DFT results

[PET-OMat-S (machine-learned potential)] orthorhombic Mg2La3Sn (Cmmm): volume of the unit cell (12 atoms) = 370.9 Å³
[optB88-vdW] triclinic CsHg (P-1): cell volume V (Z = 4) = 393.9 Å³
[HSE06] rhombohedral Y2Rh3Ge (R-3m): cell volume V (hexagonal axes) = 315.8 Å³, number of formula units Z = 3
[r²SCAN] Sr2Au3Ge (R-3m): unit cell volume (hexagonal axes) = 407.8 Å³, number of atoms in the cell = 18
[r²SCAN] cubic Li2CdPb (Fm-3m): conventional cell volume (Z = 4) = 316.2 Å³
[GGA-PBEsol] Na (Im-3m): unit cell volume (2 atoms) = 72.66 Å³, volume per atom = 36.33 Å³
[PET-MAD-S 1.6 (machine-learned potential)] Mg2PtZn (P4/mmm): unit cell volume = 64.20 Å³, number of formula units Z = 1
[GGA-PBEsol] Mg3CdHg2S6 (C2/m): volume of the unit cell = 572.6 Å³, number of atoms in the cell = 24
[GGA-PBEsol] trigonal NaCoBeH6 (P3m1): unit cell volume (9 atoms) = 89.10 Å³
[PBEsol+D3(BJ)] trigonal AlB2P2Sb (P3m1): cell volume = 97.11 Å³, number of formula units Z = 1
[r²SCAN] PtFe2Pd (P4/mmm): unit-cell volume (Z = 1) = 55.20 Å³
[PET-OMat-S (machine-learned potential)] SnSiO4 (Cmmm): volume of the unit cell = 122.6 Å³, number of formula units Z = 2, volume per atom = 10.22 Å³
[MACE-MPA-0 (machine-learned potential)] Sr2TiTaO6 (P4/mmm): unit cell volume (Z = 1) = 129.4 Å³
[GGA-PBEsol] TiAg2Al (P4/mmm): cell volume (4 atoms) = 64.90 Å³, volume per atom = 16.22 Å³
[r²SCAN] tetragonal YNiC (P42/mmc): cell volume (6 atoms) = 90.60 Å³, volume per atom = 15.10 Å³
[GGA-PBEsol] LiSbF6 (R-3): volume of the conventional unit cell (hexagonal axes, Z = 3) = 316.9 Å³, volume per atom = 13.20 Å³